DFT results

Within r²SCAN, Au1 Pd3 Si4 Yb2 in No. 115 is found to have a g(E_F) of 0.64 per eV per atom.
Cl5 O2 Pu2 in No. 65 was studied in r2SCAN+U, where its g(E_F) equals 0.048 per eV per atom.
Au1 Fe2 La6 in No. 71 was studied in r²SCAN, where its g(E_F) equals 0.84 per eV per atom.
MgRu2Al10 in Cmcm was studied in r²SCAN, where its g(E_F) equals 0.25 per eV per atom.
Within r²SCAN, Pb4 Sr5 in No. 62 is found to have a g(E_F) of 0.70 per eV per atom.
Within r²SCAN, Cr2 Ni5 Rh5 in No. 12 is found to have a g(E_F) of 1.00 per eV per atom.
Ag1 In1 Y1 Zn1 in No. 216 was studied in r²SCAN, where its g(E_F) equals 0.28 per eV per atom.
Within r²SCAN, Zr3PdGa3 in C2/m is found to have a g(E_F) of 0.56 per eV per atom.
Hf1 Mn1 Rh1 Ru1 in No. 216 was studied in r²SCAN, where its g(E_F) equals 0.54 per eV per atom.
Eu1 Si2 in No. 141 was studied in r²SCAN, where its g(E_F) equals 0.34 per eV per atom.
Ca2 Ge4 Pd3 Pt1 in No. 115 was studied in r²SCAN, where its g(E_F) equals 0.44 per eV per atom.
CuMgIn4S8 in R3m was studied in r²SCAN, where its g(E_F) equals 0.33 per eV per atom.
Within r²SCAN, Cu4 Ga8 Y1 in No. 139 is found to have a g(E_F) of 0.29 per eV per atom.
Co1 Ni5 Pt6 in No. 71 was studied in r²SCAN, where its g(E_F) equals 0.91 per eV per atom.
Within r²SCAN, Ag1 Ba2 Bi1 O6 in No. 225 is found to have a g(E_F) of 0.25 per eV per atom.
CaFeB4 in Pbam was studied in r²SCAN, where its g(E_F) equals 0.019 per eV per atom.
Within r²SCAN, ordered Ni3In0.5Al0.5 in No. 123 is found to have a g(E_F) of 0.56 per eV per atom.
Within r²SCAN, Cu6 Ni1 Sr2 Zn1 in No. 12 is found to have a g(E_F) of 0.45 per eV per atom.
Within r²SCAN, Au1 Pd1 Pu1 Rh1 in No. 47 is found to have a g(E_F) of 0.45 per eV per atom.
FeAlAm3S7 in P63 was studied in r²SCAN, where its g(E_F) equals 0.63 per eV per atom.
B2 Er1 Os1 in No. 62 was studied in r²SCAN, where its g(E_F) equals 0.35 per eV per atom.
La2HfIr4Si3 in P-4m2 was studied in r²SCAN, where its g(E_F) equals 0.38 per eV per atom.
Within r²SCAN, Ni14 W1 Zn1 in No. 123 is found to have a g(E_F) of 0.92 per eV per atom.
Ni3 P4 Rh1 Y2 in No. 115 was studied in r²SCAN, where its g(E_F) equals 0.37 per eV per atom.
Within r²SCAN, As4 Hf1 Ni3 Pd1 Zr2 in No. 6 is found to have a g(E_F) of 0.14 per eV per atom.
Within r²SCAN, B3 Mo3 Pt1 in No. 63 is found to have a g(E_F) of 0.36 per eV per atom.
Within r²SCAN, Ba3 Cu1 Ga3 in No. 12 is found to have a g(E_F) of 0.57 per eV per atom.
Within r²SCAN, Ca3 Na1 O6 Pt1 in No. 167 is found to have a g(E_F) of 0.29 per eV per atom.
H3 Tb1 in No. 165 was studied in r²SCAN, where its g(E_F) equals 0.004 per eV per atom.
Within r²SCAN, In1 Mn1 S4 Sc1 in No. 74 is found to have a g(E_F) of 0.009 per eV per atom.
Within r²SCAN, Li3 Pd1 Pu2 Se6 in No. 12 is found to have a g(E_F) of 0.13 per eV per atom.
La2ScAg2 in P4/mbm was studied in r²SCAN, where its g(E_F) equals 1.16 per eV per atom.